First-principles data

compound  symmetry  case  theory  remark  result  observed
TiAg<sub>9</sub>  C2/m  -  r2SCAN meta-GGA  -  calculated energy gap 0.0 eV  -
Ca2MgAsN  P4/mmm  -  r2SCAN meta-GGA  -  incompressibility 74 GPa  -
TiVSnS<sub>6</sub>  R3  two-dimensional crystal, 1 layer thick  rev-vdW-DF2  -  cleavage energy 0.4 J/m^2  -
CaPtIn<sub>2</sub>  Cmcm  -  DFT (PBEsol)  -  N(E) within ~0.4 eV of E<sub>F</sub> 0.404 states/eV per atom  -
1L GaS/Ta(100)  -  -  r2SCAN+rVV10  the sheet didn't stay whole  unrelaxed work of separation W<sub>sep</sub> 3.95 J/m^2; height of the monolayer above the substrate surface 2.06 Å; contact work function 3.86 eV; vacuum level shift on adding the 2D layer 0.864 eV  -
SmAg2Ge2  #139  -  r2SCAN meta-GGA  -  absorption cross section per unit volume of a small sphere in water from 400 to 700 nm 17 μm²/μm³; absorption cross section per unit volume of a small sphere in water from 700 to 1350 nm 6.4 μm²/μm³  -
Ti<sub>3</sub>VC<sub>2</sub>P<sub>2</sub>  P-6m2  P-6m2 ordering, 20% unlike pairs  r2SCAN meta-GGA  -  calculated energy gap 0.0 eV  -
Cu(111)/A-type sesquioxide-structured La<sub>2</sub>O<sub>3</sub>(0001)  -  -  r2SCAN+rVV10  this method failed a lab check: a work of adhesion's change between two substrates  interface separation energy 1.00 J/m^2; W<sub>adh</sub> (upper limit 2 × metal surface energy) 1.00 J/m^2; contact angle (CA) 118 deg  -
C<sub>4</sub>H<sub>2</sub>O<sub>3</sub>  P2<sub>1</sub>2<sub>1</sub>2<sub>1</sub>  -  r2SCAN+rVV10  -  mean C Bader volume 8.5 Å^3; mean H Bader volume 5.6 Å^3; mean O Bader volume 17.2 Å^3  -
MgB<sub>7</sub>  Imma  -  r2SCAN meta-GGA  -  Fröhlich coupling constant α for holes 2.20; binding energy E<sub>pol</sub> of a hole polaron 45 meV; averaged LO-phonon energy E<sub>LO</sub> 20 meV  -
amorphous Ge22In14S58Se6  -  -  r2SCAN meta-GGA  a learned potential made the glass  ε<sub>s</sub> 10.379  -
ZnBeSe<sub>2</sub>  I-42d  substitutional lithium impurity at the zinc site (Li<sub>Zn</sub>)  r2SCAN with HSE06 band edges  further charges may be stable  ε(0/1−) − E<sub>v</sub> 0.29 eV; E<sub>c</sub> − ε(0/1−) 3.31 eV  -
Ti<sub>10</sub>FeCo  I4/mmm  -  SevenNet-0 (machine-learned potential)  -  incompressibility 129 GPa  -
Sc<sub>2</sub>AuAl<sub>3</sub>  Pmm2  -  r2SCAN meta-GGA  -  L* value 76; a* 1; b* 3; CIELAB chroma C* 3  -
CaAgSeF  P4/nmm  mobile holes (h⁺)  r2SCAN+SOC  -  (S²σ/τ)_max at T = 300 K 16 ×10¹⁰ W/(m K² s); (S²σ/τ)_max at T = 600 K 39 ×10¹⁰ W/(m K² s); (S²σ/τ)_max at T = 900 K 57 ×10¹⁰ W/(m K² s)  -
rock-salt CaSe  Fm-3m  -  HSE06 hybrid DFT  -  calculated energy gap 3.0 eV  band gap = 3.85 eV (NaCl type, single crystal, 2 K, indirect, X conduction band to Γ valence band)
Ni<sub>2</sub>IrO<sub>4</sub>  Immm  -  r2SCAN+U  -  energy of the lowest non-altermagnetic order relative to the lowest altermagnetic order -1.1 meV per magnetic atom  -
Y2C electride  R-3m  -  optB86b-vdW  -  N(E) within ~0.2 eV of E<sub>F</sub> 0.926 states/eV per atom; average electron speed at the Fermi level 2.127 10⁵ m/s  -
melt-quenched amorphous tin indium gallium oxide (In/(Sn+In+Ga) = 0.26, Ga/(Sn+In+Ga) = 0.22)  -  -  r2SCAN+rVV10  a learned potential made the glass  dens. 6.424 g/cm^3; Young's modulus of elasticity 123.416 GPa; average cation coordination number 5.532; bond length averaged over all bonds 2.061 Å; formation energy -1.801 eV/atom  -
Ca2Ge3O8  C2/m  (22-1) surface  r2SCAN meta-GGA  -  surface energy per unit area 0.9 J/m^2  -
Ta<sub>2</sub>Ag<sub>3</sub>  I4/mmm  -  DFT (PBEsol)  -  enthalpy of formation 0.3 eV/atom  -
Pd<sub>6</sub>Cu<sub>3</sub>Ag<sub>2</sub>  R-3m  -  r2SCAN meta-GGA  -  average net Bader charge per Pd atom -0.15 e; average net Bader charge per Cu atom 0.23 e; average net Bader charge per Ag atom 0.11 e  -
NpBPO  Pmc2<sub>1</sub>  -  r2SCAN meta-GGA  -  electric field gradient V<sub>zz</sub> at O 5.92 ×10²¹ V/m²; electric field gradient asymmetry η at the oxygen nucleus 0.63; size of the O NMR quadrupolar coupling C<sub>Q</sub> 3.66 MHz; max. NQR freq. (O) 1.03 MHz  -
In2ZrBr2Cl4  C2/m  -  r2SCAN+rVV10  -  electric field gradient V<sub>zz</sub> at In 1.33 ×10²¹ V/m²; electric field gradient asymmetry η at the indium nucleus 0.63; size of the In NMR quadrupolar coupling C<sub>Q</sub> 24.8 MHz; max. NQR freq. (In) 4.00 MHz; electric field gradient V<sub>zz</sub> at Zr 4.38 ×10²¹ V/m²; electric field gradient asymmetry η at the zirconium nucleus 0.24  -